Q: What does r2SCAN give for BaGaAlS4 (P4/nbm, No. 125)?
A: The cell volume V is 363.5 Å³ and the number of formula units Z is 2.

Q: What does HSE06 give for MgCd2Hg2Te5 (I-4m2, No. 119)?
A: The cell volume V is 700.3 Å³, the number of atoms in the cell is 20 and the volume per atom is 35.01 Å³.

Q: What does PBE give for NbW6 (Fmmm, No. 69)?
A: The cell volume V is 458.7 Å³, the number of atoms in the cell is 28 and the volume per atom is 16.38 Å³.

Task: estimate the MACE-MPA-0 (machine-learned potential) result for TaPt (P4/mmm, No. 123).
Answer: cell volume V 32.71 Å³ and number of formula units Z 1

Task: estimate the r2SCAN result for Sr4TeSe3 (Pmmm, No. 47).
Answer: cell volume V 260.8 Å³ and number of formula units Z 1

Task: estimate the optB88-vdW result for In4Se3 (Pnnm, No. 58).
Answer: cell volume V (28 atoms) 807.5 Å³ and volume per atom 28.84 Å³

Q: What does r2SCAN give for Cu4BeZnGe2Se6Te2 (Pm, No. 6)?
A: The cell volume V (Z = 1) is 357.6 Å³.

Q: What does r2SCAN give for Zr9W4B (P63/mmc)?
A: The cell volume V is 558.0 Å³ and the number of atoms in the cell is 28.

Q: What does r2SCAN give for Pt2CuAl (I4/mmm, No. 139)?
A: The cell volume V is 110.2 Å³ and the number of atoms in the cell is 8.

Task: estimate the r2SCAN result for NbPd4Cu5 (P-1, No. 2).
Answer: cell volume V 135.4 Å³ and number of atoms in the cell 10

Task: estimate the r2SCAN+SOC result for YCu2Si (P63/mmc, No. 194).
Answer: cell volume V (Z = 2) 132.2 Å³

Task: estimate the r2SCAN+rVV10 result for TiTaPd2Si2 (Amm2).
Answer: cell volume V (12 atoms) 180.3 Å³

Task: estimate the MACE-MPA-0 (machine-learned potential) result for Ca2Pd3Sb (R-3m).
Answer: cell volume V (hexagonal axes, Z = 3) 369.4 Å³

Q: What does r2SCAN give for Cu6CoGeS8 (F-43m)?
A: The cell volume V (Z = 4) is 1124 Å³.

Q: What does r2SCAN give for Ca4MgAl10C10 (P-3m1, No. 164)?
A: The cell volume V (Z = 1) is 316.0 Å³ and the volume per atom is 12.64 Å³.

Q: What does PBEsol give for Sr2ScTaO6 (R-3)?
A: The cell volume V (hexagonal axes, 30 atoms) is 388.2 Å³.

Q: What does PBEsol give for Ca2Mn3O8 (C2/m, No. 12)?
A: The cell volume V is 294.8 Å³, the number of formula units Z is 2 and the volume per atom is 11.34 Å³.

Q: What does r2SCAN give for Ti10BSb6 (P-31m, No. 162)?
A: The cell volume V (Z = 1) is 301.1 Å³.

Task: estimate the r2SCAN+U result for Ba3Mn2ScO9 (P-3m1, No. 164).
Answer: cell volume V 191.4 Å³, number of formula units Z 1 and volume per atom 12.76 Å³

Q: What does PBE+D3(BJ) give for InGaSe2 (P-6m2, No. 187)?
A: The cell volume V is 215.5 Å³ and the number of formula units Z is 2.

Q: What does PBEsol give for BaFCl (P4/nmm, No. 129)?
A: The cell volume V is 134.9 Å³ and the number of atoms in the cell is 6.

Task: estimate the r2SCAN+rVV10 result for Cs2WO(O2)F4 (Cc).
Answer: cell volume V (Z = 4) 701.6 Å³

Q: What does r2SCAN give for TiSiC2 (P3m1)?
A: The cell volume V is 46.67 Å³ and the number of formula units Z is 1.

Task: estimate the MACE-MPA-0 (machine-learned potential) result for Ru2ZrN3 (P-3m1, No. 164).
Answer: cell volume V 158.2 Å³ and number of formula units Z 2